DFT results

Crystal & Symmetry & Case & Method & Remark & Result \\
\hline
HgCd2S3 & Cc & La on Hg's site, in the growth that favours it most & r²SCAN+rVV10 with HSE06 band edges & further charges may be stable & formation energy with Fermi level at valence band top (charge +1) 0.22 eV; formation energy with Fermi level at valence band top (charge 0) 1.73 eV \\
CaSn(BO3)2 & R-3 & N on O's site & r²SCAN with HSE06 band edges & - & zero phonon line (hole capture at charge -1) 3.18 eV; relaxation energy (hole capture at charge -1) 1.19 eV; mean phonon energy (hole capture at charge -1) 87 meV; lower bound on the Huang Rhys factor (hole capture at charge -1) 13.7; classical barrier to nonradiative capture (hole capture at charge -1) 0.83 eV; emission peak if radiative (hole capture at charge -1) 1.99 eV \\
Ba5Bi2O2 & No. 123 & - & r²SCAN+rVV10 & - & electron density of states mass 0.28 m_e; effective density of conduction states at 300 K 3.7e+18 per cm³; distance to the next conduction band 0.57 eV; hole mass 0.29 m_e; hole density of states mass 0.51 m_e; effective density of valence states at 300 K 9e+18 per cm³ \\
Au2BaIn & No. 194 & - & DFT-r2SCAN & - & formation energy -0.64 eV per atom \\
B2C2Sc & No. 55 & - & DFT-r2SCAN & - & field gradient Vzz (Sc) 1.28 ×10²¹ V/m²; field gradient's asymmetry (Sc) 0.88; quadrupole coupling size (Sc) 6.80 MHz; highest NQR line (Sc) 1.34 MHz \\
orthorhombic GeN2Zn & No. 33 & (010) face, N termination above ZnGe & DFT-r2SCAN & - & surface energy 1.87 J/m² \\
IrSr3 & No. 63 & - & r²SCAN+rVV10 & - & plasma frequency 2.60 eV; rms Fermi velocity 3.88 ×10⁵ m/s; resistivity times mean free path 29.5 ×10⁻¹⁶ Ω m²; lowest plasma frequency 2.11 eV; highest plasma frequency 3.03 eV; resistivity times mean free path along best axis 21.9 ×10⁻¹⁶ Ω m² \\
KLiPa2S6 & No. 146 & - & DFT-HSE06 & - & calculated least direct gap 2.53 eV; calculated band gap with spin-orbit coupling 2.29 eV; calculated least direct gap with spin-orbit coupling 2.29 eV \\